Simulation summary

PbSn3Te4 (1 1 0) (space group Pm-3m, No. 221), terminated by a half layer of Sn2Te2, with PbSnTe2 beneath by r²SCAN+rVV10 -> specific surface energy 0.40 J/m^2
BaSb2O6 (space group P-31m) by r2SCAN -> root-mean-square displacement of Ba along one axis at 0 K 0.039 Å, root-mean-square displacement of Sb along one axis at 0 K 0.031 Å, root-mean-square displacement of O along one axis at 0 K 0.056 Å
Mg5CuGa4 (space group P4/mmm, No. 123) by r2SCAN -> density of electronic states at ε_F 0.33 per eV per atom
NaSrInF6 (space group P312, No. 149), P = 2.5 GPa by PBEsol -> lowest zone-center optical phonon frequency (negative if imaginary) 48.67 cm-1, orientationally averaged electronic relative permittivity ε_r,∞ 2.154, long-wavelength index of refraction (isotropic average) 1.468, linear birefringence (e-ray index minus o-ray index) -0.011
Sr3Ag2Fe2O5S2 (space group I4/mmm, No. 139) by r2SCAN -> Néel temperature T_N 613 K, mean-field transition temperature T_MF 1370 K, Curie–Weiss temperature -1560 K, total magnon bandwidth W_mag 146 meV, maximum magnon velocity v_max 51 km s⁻¹
ZrAg4 (0 0 1) (space group Immm, No. 71), 14.5 Å thick by PBEsol -> electronic DOS in a window of about ±0.2 eV centered on the Fermi energy 0.467 states/eV per atom
Ti3Ni2Ga (space group P4/mmm) by PBEsol -> bulk modulus K 150 GPa
LaCuZn (space group P-6m2) by r2SCAN -> V_zz at the La nucleus 2.89 ×10²¹ V/m², quadrupole asymmetry parameter for lanthanum 0.00, magnitude of C_Q(La) 14.4 MHz, highest La NQR frequency 3.08 MHz, V_zz at the Cu nucleus 7.83 ×10²¹ V/m², quadrupole asymmetry parameter for copper 0.00
Ba3Au8Bi3 (space group C2/m, No. 12) by r²SCAN+rVV10 -> computed electronic band gap 0.00 eV
SrNi2Rh (space group R3m) by r2SCAN -> volume-normalized absorption cross section of a small nanosphere in water (400–700 nm) 16 μm²/μm³, volume-normalized absorption cross section of a small nanosphere in water (700–1350 nm) 3.5 μm²/μm³
EuBiO2Br2 (space group P4mm, No. 99) by r²SCAN+rVV10 -> interlayer slip barrier per unit area 10.68 meV/Å^2, energy barrier for interlayer sliding at the more resistant gap if two exist 10.68 meV/Å^2
Bi4GeTe7 (space group P-3m1, No. 164) by r²SCAN+rVV10 -> shear modulus of elasticity 20 GPa, Young's modulus 50 GPa
In2GeSe4 (space group C2/m, No. 12) by r²SCAN with spin–orbit coupling -> r2SCAN gap with SOC 0.28 eV
YOF (space group Pnma, No. 62), p-type conduction by r²SCAN with spin–orbit coupling -> thermopower S with 1e+18 carriers/cm³ at 900 K 874 μV/K, thermopower S with 1e+19 carriers/cm³ at 900 K 676 μV/K, thermopower S with 1e+20 carriers/cm³ at 900 K 478 μV/K, thermopower S with 1e+21 carriers/cm³ at 900 K 280 μV/K
RbAgFe2Cl8 (space group C2/m) by HSE06 -> magnitude of the largest Fe magnetic moment within atomic spheres 3.93 Bohr magnetons, magnitude of the largest Cl magnetic moment within atomic spheres 0.15 Bohr magnetons
Rb2SnCl2Br4 (space group C2/m) by PBEsol -> E_form -1.43 eV atom⁻¹
NiHfAsO6 (space group P4_2nm, No. 102) by r²SCAN+U shifted to the HSE06 gap -> computed optical absorption onset relative to E_g 0.14 eV, photon energy hν at the 10 per micron onset of direct absorption 1.68 eV, direct-transition absorption coefficient α(589 nm) 40 per μm, ideal PCE at 0.5 μm absorber thickness (direct transitions only) 26.7 %
Mg6InSn5 (space group Immm, No. 71) by r2SCAN -> V_zz at the In nucleus -5.18 ×10²¹ V/m², quadrupole asymmetry parameter for indium 0.03, magnitude of C_Q(In) 96.7 MHz, highest In NQR frequency 16.1 MHz
C20H20F6PS12 (space group P1) by r²SCAN+rVV10 -> C 2p orbital occupancy per atom 2.7, DOS-weighted average of E − E_F over occupied C 2p states -6.35 eV, H 1s orbital occupancy per atom 0.6, DOS-weighted average of E − E_F over occupied H 1s states -6.68 eV, P 3p orbital occupancy per atom 0.8, DOS-weighted average of E − E_F over occupied P 3p states -9.94 eV
BaMgZn (space group P4/nmm, No. 129), constrained to the BaMgAu lattice by PBEsol (remark: doubtful: the average over energy may be far from the value at the Fermi level itself, and can even change the other way) -> electronic DOS in a window of about ±0.2 eV centered on the Fermi energy 0.752 states/eV per atom
Ba3NiIr2O9 (space group P63/mmc) by r²SCAN+U -> root-mean-square displacement of Ba along one axis at 0 K 0.037 Å, root-mean-square displacement of Ni along one axis at 0 K 0.040 Å, root-mean-square displacement of Ir along one axis at 0 K 0.027 Å, root-mean-square displacement of O along one axis at 0 K 0.061 Å
Ge3C (space group P-4m2) by HSE06 -> computed electronic band gap 0.00 eV
Pt2Au3 (space group R-3m, No. 166) by r2SCAN -> shortest Au–Au bond length 2.85 Å, shortest Pt–Pt bond length 2.85 Å
MgPt(BO3)2 (space group R-3, No. 148) by r2SCAN -> SOC-corrected cohesive energy 5.76 eV atom⁻¹